First-principles data

Q: What does r2SCAN give for Pr2(CN2)3 (C2/m)?
A: The formation energy is -0.88 eV per atom.

Q: What does PBE give for Rb2HgO2 (I4/mmm)?
A: The hole eff. mass (directional harmonic avg.) is 2.174 m_0.

Task: estimate the r2SCAN result for LaCl3 (Fm-3m).
Answer: V/N 22.5 Å3/atom

Q: What does LDA (VWN) give for TiTa2Al (P4/mmm) (on the lattice of TiW2Al)?
A: The theoretical band gap is 0.00 eV.

Q: What does PBEsol give for HfZrN2 (P-6m2)?
A: The frequency of the lowest Γ-point optical mode (negative values denote imaginary frequencies) is 157.7 1/cm, the phonon resistivity ρph perpendicular to c at T = 300 K is 27.64 micro-ohm cm, the phonon-limited electrical resistivity ρc at 300 K is 7.692 micro-ohm cm, the electron-phonon coupling strength λ is 0.346 and the electron mean free path λ (300 K) is 9.744 nm.

Task: estimate the r2SCAN+U result for SrNiTeO6 (R3) (element: Li).
Answer: theoretical electronic band gap with the voids filled by Li atoms 0.98 eV

Task: estimate the r2SCAN+rVV10 result for LiZnSi (P-6m2).
Answer: V/N 15.1 Å3/atom

Task: estimate the learned potential, on a structure that it relaxed and DFT didn't result for a (001) slab of CaPb2 (I4_1/amd).
Answer: adsorption energy of atomic hydrogen with the structure optimized and evaluated by a machine-learning potential 0.24 eV, adsorption energy of atomic nitrogen with the structure optimized and evaluated by a machine-learning potential 0.70 eV and adsorption energy of H relative to that of N from a machine-learned potential (structures relaxed with the same potential) -0.46 eV